crystal, space group, method, Cv(50 K) [J/(mol K)], Cv(100 K) [J/(mol K)], Cv(200 K) [J/(mol K)], Cv(298 K) [J/(mol K)], Cv(600 K) [J/(mol K)], Cv(1000 K) [J/(mol K)]
Ca3P3N7, P2/c, DFT-r2SCAN, 30, 83, 160, 209, 280, 306